DFT results

[r²SCAN+rVV10] non-crystalline HfScAlON (24.2 at.% Hf, 10.6 at.% Sc, 3 at.% Al, 48.5 at.% O and 13.7 at.% N) (remark: a learned potential made the glass): optical relative permittivity ε_opt = 4.84, static dielectric constant ε0 = 21.2
[r²SCAN+rVV10 and r²SCAN] PbS3 in P21/m: electron polaron coupling constant α = 0.575, stabilisation energy of the electron polaron = 13 meV, electron polaron effective mass = 0.24 m₀, hole Fröhlich parameter αh = 0.704, h⁺ polaron binding energy = 16 meV, polaron mass for holes = 0.31 m₀
[HSE06] Tb3Cu3Sb4 in I-43d, (100) surface, ending in half a plane of Tb2Cu2 over 2 Sb, from the bulk band edges (remark: 4f levels left out): conduction band minimum below the vacuum level = 3.50 eV
[r²SCAN with spin–orbit coupling] TlBr₂F in C2/m, No. 12: spin splitting ΔEVB = 0.00 meV, linear spin-splitting coefficient for holes = 0.00 eV Å, spin-splitting energy ΔE (CB) = 0.00 meV, CB spin-splitting coefficient α = 0.00 eV Å
[LAK] InSbO₃ in R3m, No. 160: E_f = -1.73 eV atom⁻¹
[PET-OMat-S (machine-learned potential)] RhPdO2 in R-3m, -3% uniaxial strain along [11-20]: strain energy = 4.583 meV/atom, uniaxial stress (tension positive) = -3.954 GPa
[r²SCAN+rVV10] SrSb in P-62m, No. 189: N(EF) = 0.028 per eV per atom
[r²SCAN] Hg₂Pt in P4/mmm, No. 123: electrical resistivity at 300 K = 9.9 μΩ-cm
[r²SCAN] Zn₃Zr₃N in Fd-3m, No. 227, dilute Rh dopant (remark: it replaces Zn; with a chemical potential of -0.44 eV for the replaced atom): solution energy relative to the elemental solute = -1.30 eV
[r²SCAN] PtNi₃ in Pmm2, No. 25: ε′(633 nm) = -16, imaginary part of the dielectric function at 633 nm = 22
[r²SCAN] In₂IrMg in Cmcm, No. 63: ρλ along the worst axis = 37.7 ×10⁻¹⁶ Ω m²
[r²SCAN+rVV10] TcLa₆Br₁₀ in P-1, No. 2: La 5d orbital occupancy per atom = 1.8, centroid of the occupied La 5d PDOS (E_VBM = 0) = -2.92 eV, La 4f orbital occupancy per atom = 0.2, centroid of the occupied La 4f PDOS (E_VBM = 0) = -2.29 eV, Tc 4d orbital occupancy per atom = 6.2, centroid of the occupied Tc 4d PDOS (E_VBM = 0) = -1.39 eV
[r²SCAN] Zr₂ScMnS₆ in R3, No. 146: E_f = -1.70 eV atom⁻¹
[r²SCAN+rVV10] Cs₆Po₂Se in Immm, No. 71: EFG tensor eigenvalue Vzz for Po = -1.84 ×10²¹ V/m², Po-site field-gradient asymmetry parameter = 0.02, EFG tensor eigenvalue Vzz for Se = 1.29 ×10²¹ V/m², Se-site field-gradient asymmetry parameter = 0.36
[optB88-vdW] MnP-type NiSi in Pnma, No. 62: E_f = -0.43 eV atom⁻¹; vs observed: formation enthalpy -85.9 kJ/mol, or -0.445 eV/atom
[HSE06+D3(BJ)] V₂MgBr₆ in C2/m, No. 12 (remark: not the ground state): net magnetic moment μ = 0.67 μB per atom
[r²SCAN] La4GeSb in P21/m: N(EF) including spin-orbit coupling = 0.69 per eV per atom
[r²SCAN] SnCuGd₃S₇ in P6₃, No. 173: phonon cut-off frequency ν_max = 390 cm⁻¹, ωLO,max at Γ = 390 cm⁻¹, average phonon frequency = 189 cm⁻¹, TD derived from the average phonon frequency = 362 K, largest phonon band gap = 22 cm⁻¹, vibrational zero-point energy = 35.1 meV/atom
[HSE06] Cs2Li2HfO4 in P42/mcm: calculated minimum vertical gap between the valence and conduction bands = 5.50 eV, calculated band gap with SOC = 5.38 eV, theoretical density = 4.98 g/cm3, ΔE vs. competing phases = 200 meV/atom
[r²SCAN+U] La2NiMnO6 in C2/m: E above hull = 0.0 meV/atom, theoretical density = 6.95 g/cm3
[MACE-MPA-0+D3(BJ) (machine-learned potential)] La₂BaO₄ in Fd-3m, No. 227: aggregate compressional wave velocity VP = 4.801 km/s, transverse sound velocity vt of the polycrystalline aggregate = 2.242 km/s, elastic Debye temperature θD = 274.2 K
[r²SCAN] amorphous Co75B25 (remark: a learned potential made the glass): density (d) = 8.223 g/cm3, ⟨CN⟩ = 12.11, average distance between bonded atoms = 2.374 Å, formation energy per atom (E_form) = 0.020 eV atom⁻¹
[HSE06 with spin–orbit coupling] MgS₁₋ₓTeₓ (x = 0.6875)/CdSe₁₋ₓTeₓ (x = 0.3125) interface, coherently strained to (001)-oriented MgS₀.₃₁₂₅Te₀.₆₈₇₅: conduction-band edge of CdSe₀.₆₈₇₅Te₀.₃₁₂₅ above that of MgS₀.₃₁₂₅Te₀.₆₈₇₅ = -1.361 eV, valence-band edge of MgS₀.₃₁₂₅Te₀.₆₈₇₅ above that of CdSe₀.₆₈₇₅Te₀.₃₁₂₅ = -0.253 eV, calculated energy gap of MgS₀.₃₁₂₅Te₀.₆₈₇₅ = 2.741 eV, calculated energy gap of CdSe₀.₆₈₇₅Te₀.₃₁₂₅ = 1.127 eV
[r²SCAN+rVV10] TiS₂ (0001) [P-3m1]/C (111) [Fd-3m] stack: shortest distance across the interface = 1.88 Å
[r²SCAN] RhCrAs in P-62m, No. 189: interband contribution to ε2 at 0.5 eV = 50, interband contribution to ε2 at 0.75 eV = 32, interband contribution to ε2 at 1 eV = 28, interband contribution to ε2 at 1.25 eV = 29, interband contribution to ε2 at 1.5 eV = 25, interband contribution to ε2 at 2 eV = 20
[r²SCAN+U shifted to the HSE06 gap] Mn₂Ti₃SbP₆O₂₄ in R3, No. 146: ordinary index no at 589 nm (E ⊥ c) = 1.82, index of refraction along c at a wavelength of 589 nm = 1.98
[SG4] Hf3Nb2Mo3C4 in P3m1, Ta substituting for Nb (next to 3 Hf, 3 Mo and 6 Nb), 25% Ta: density of states within about 0.4 eV of the Fermi energy = 0.694 states/eV per atom
[r²SCAN+U+rVV10] TiMgKBr₆ in Cc, No. 9: average titanium spin moment with its induced spin polarisation included = 1 μ_B
[r²SCAN] Ga₅Ir₂ in C2/c, No. 15: K0 = 123 GPa
[r²SCAN] Zr₂ScCaN₄ in Imma, No. 74: average partial charge on calcium by Bader partitioning = 1.38 e, average partial charge on scandium by Bader partitioning = 1.82 e, average partial charge on zirconium by Bader partitioning = 2.20 e, average partial charge on nitrogen by Bader partitioning = -1.90 e
[r²SCAN] Zr₄ScSe₈ in R-3m, No. 166: modulus of rigidity (G) = 38.2 GPa, E = 93.7 GPa, Poisson's ratio (μ) = 0.23, theoretical density = 5.51 g/cm3, bulk modulus under hydrostatic loading = 55.8 GPa, universal anisotropy factor AU = 0.49
[r²SCAN+rVV10] Sc₂Ge₂SeF₁₃ in P-1, No. 2: E_f = -3.16 eV atom⁻¹